{"compound": "Ba5Sb2AsO", "space_group": "Cmc21", "method": "r2SCAN+rVV10", "energy above the hull (EAH) [meV per atom]": 78, "cohesive energy [eV/atom]": 4.14, "density [g/cm3]": 5.39, "formation energy with SOC [eV/atom]": -1.626}
{"compound": "C₂₀H₃₈N₂O₈", "space_group": "P-1, #2", "method": "r2SCAN+rVV10", "B0 [GPa]": 13}
{"compound": "MoRuNiAl", "space_group": "F-43m, #216", "system": "constrained to the TiRuNiAl lattice", "method": "HISS", "theoretical Eg [eV]": 0.00}
{"compound": "Mo₂Co₃Ir₃", "space_group": "Amm2, #38", "method": "DFT (r2SCAN)", "formation energy from the elements [eV/atom]": -0.14}
{"compound": "Fe₃Ir", "space_group": "P-6m2, #187", "method": "DFT (r2SCAN)", "atomic volume [Å³ per atom]": 12.9}
{"compound": "Zn₄Se₃S", "space_group": "R3m, #160", "system": "S on the Se site, 3a site (0, 0, 0.81), most favorable growth conditions for the defect", "method": "r2SCAN with HSE06 band edges", "energy of formation for net charge 0 with the electron chemical potential at the VBM [eV]": 0.07}
{"compound": "Rh₂Pt₃Cu", "space_group": "P4/mmm, #123", "method": "DFT (r2SCAN)", "volume-normalised absorption cross-section of a small spherical particle in water over 400–700 nm [μm²/μm³]": 10, "volume-normalised absorption cross-section of a small spherical particle in water over 700–1350 nm [μm²/μm³]": 2.0}
{"compound": "TeP₂O₆F₂", "space_group": "P-3, #147", "method": "SevenNet-0+D3(BJ) (machine-learned potential)", "lowest zone-centre optic mode frequency (negative when imaginary) [cm⁻¹]": -74.44}
{"compound": "TaTeO₅", "space_group": "P1, #1", "method": "DFT (r2SCAN)", "remark": "signs depend on the cell's orientation", "r62^el [pm/V]": -1.63, "r53^el [pm/V]": -1.08, "r21^el [pm/V]": -1.46, "r32^el [pm/V]": -1.02, "r11^el [pm/V]": -0.83, "r31^el [pm/V]": -1.05}
{"compound": "I-42d MgSiAs2(101) on F-43m ZnSe(110)", "method": "r2SCAN+rVV10", "work of separation [J/m2]": 0.72, "d_min (film–substrate) [angstrom]": 2.36, "dipole potential step across the interface [eV]": -0.04}
{"compound": "HgNpGeI₆", "space_group": "P312, #149", "method": "r2SCAN+rVV10", "theoretical smallest direct band-gap energy Eg,dir [eV]": 0.27, "bandgap calculated with spin–orbit coupling (SOC) [eV]": 0.24}
{"compound": "C₄H₄B₂N₂₀", "space_group": "P-1, #2", "method": "r2SCAN+rVV10", "shortest C–H distance [angstrom]": 1.08, "shortest N–N bond length [angstrom]": 1.13, "shortest C–N distance [angstrom]": 1.34, "shortest B–N distance [angstrom]": 1.51}
{"compound": "Cu₄SnSiS₆", "space_group": "Cm, #8", "system": "(001) biaxial strain, ε = -1.2%", "method": "DFT-LDA", "atomic volume [Å³ per atom]": 17.5}
{"compound": "α-titanium", "measured": "a = 2.951, c = 4.685 Å (hexagonal), density = 4.54 g/cm³ (hexagonal)", "method": "DFT (PBEsol)", "a-axis length [angstrom]": 2.896, "c-axis length [angstrom]": 4.578, "density [g/cm3]": 4.779, "average nearest-neighbour interatomic distance [angstrom]": 2.835, "average distance from Ti to its 12 nearest neighbors [angstrom]": 2.866}
{"compound": "Ge₂Te₃", "space_group": "R-3m, #166", "method": "r2SCAN+rVV10", "average interband ε₂ between 800 and 2500 nm": 26}
{"compound": "SrPdRuGe₂", "space_group": "I-4m2, #119", "system": "neutral Ru vacancy, 25-atom cell, μi = μi(pure element)", "method": "DFT (PBEsol)", "formation energy [eV]": 0.99}
{"compound": "BaZnGa2Al", "space_group": "I-4m2", "system": "neutral Al interstitial, 25-atom cell, from the pure elements", "method": "DFT (r2SCAN)", "formation energy [eV]": 2.33}
{"compound": "TiTa₃Al₂C₂", "space_group": "P3m1, #156", "method": "DFT (r2SCAN)", "remark": "metallic, and in good metals electrons carry most of the heat", "B/G": 1.47, "longitudinal sound velocity [km s⁻¹]": 6.11, "transverse elastic wave velocity vt [km s⁻¹]": 3.65, "mean sound velocity vm [km s⁻¹]": 4.04, "Debye temp. [K]": 497, "κph,min [W/m·K]": 1.3}
{"compound": "TlCeSe₂", "space_group": "R-3m, #166", "method": "r2SCAN+rVV10", "shortest Ce–Se distance [angstrom]": 2.98, "shortest Tl–Se distance [angstrom]": 3.32}
{"compound": "HfFe₄Zn", "space_group": "F-43m, #216", "method": "DFT (PBEsol)", "atomic volume [Å³ per atom]": 12.5}
{"compound": "ZnGaAlF₆", "space_group": "P312, #149", "method": "DFT (r2SCAN)", "stiffness coefficient c11 [GPa]": 96.5, "stiffness coefficient c12 [GPa]": 58.2, "stiffness coefficient c13 [GPa]": 27.8, "stiffness coefficient c33 [GPa]": 42.2, "stiffness coefficient c44 [GPa]": 10.0, "stiffness coefficient c15 [GPa]": 3.9}
{"compound": "NbPt2", "space_group": "Immm", "method": "LDA+SOC", "remark": "doubtful: it includes the strain energy of another functional's geometry", "formation energy from the elements [eV/atom]": -0.68}
{"compound": "Na3Ce2ScSe6", "space_group": "C2/m", "method": "r2SCAN+rVV10 shifted to the HSE06 gap", "n∞": 2.19, "high-frequency dielectric constant": 4.78, "refractive index n (λ = 589 nm)": 2.27, "Δn(λ → ∞)": 0.119, "Δn at 589 nm": 0.141, "Abbe number": 20}
{"compound": "TiCuAl₃", "space_group": "P3m1, #156", "method": "r2SCAN-L", "atomic volume [Å³ per atom]": 16.4}
{"compound": "Na₂Ca₃NpS₆", "space_group": "C2/m, #12", "method": "hybrid DFT (HSE06)", "theoretical smallest direct band-gap energy Eg,dir [eV]": 2.93}
{"compound": "Mg₄VS₅", "space_group": "I4/m, #87", "system": "temperature: 300, grain: 20", "method": "r2SCAN+rVV10", "four-phonon contribution to the total scattering rate of heat-carrying phonons at 300 K (BTE, r2SCAN) [%]": 12.0, "phonon MFP at 50% of cumulative κL at 300 K from the Boltzmann transport equation with r2SCAN [nm]": 54.9}
{"compound": "Y₃MgIr₂", "space_group": "P4/mmm, #123", "method": "DFT (r2SCAN)", "4d orbital population per Y atom (occupied states)": 2.2, "occupied Y 4d band centre relative to EF [eV]": -2.40, "5d orbital population per Ir atom (occupied states)": 8.1, "occupied Ir 5d band centre relative to EF [eV]": -2.56}
{"compound": "Tc₂Cl₈F", "space_group": "C2/m, #12", "method": "r2SCAN+rVV10", "bare plasma frequency ωpl [eV]": 0.81, "Fermi-surface rms average of vF [×10⁵ m/s]": 0.97, "figure of merit ρ0λ [×10⁻¹⁶ Ω m²]": 77.4, "smallest principal plasma frequency [eV]": 0.03, "maximum plasma frequency [eV]": 1.28, "resistivity × MFP along the best axis [×10⁻¹⁶ Ω m²]": 31.4}
{"compound": "B8P6SbAs", "space_group": "Amm2", "method": "GLLB-SC", "hole conductivity effective mass (directional harmonic mean) [m₀]": 0.282}
{"compound": "I4/m Ti5Te4(110) on F-43m BN(110)", "method": "r2SCAN+rVV10", "d_min (film–substrate) [angstrom]": 2.19, "dipole potential step across the interface [eV]": -0.66}
{"compound": "Sr₃W₂O₉", "space_group": "C2/c, #15", "method": "hybrid DFT (HSE06)", "theoretical Eg [eV]": 4.32}
{"compound": "AlGaS₃", "space_group": "Pmm2, #25", "system": "constrained to the AlGaSe₃ lattice", "method": "DFT (r2SCAN)", "hole conductivity effective mass (directional harmonic mean) [m₀]": 1.324}